Calculated properties

a learned potential, harmonic, at constant volume, without any electrons' part, on a structure that the potential relaxed and DFT didn't gives AuSi7(P2O7)8 (P-1) a harmonic phonon heat capacity at 298 K calculated with a machine-learned potential of 1144 J/(mol K).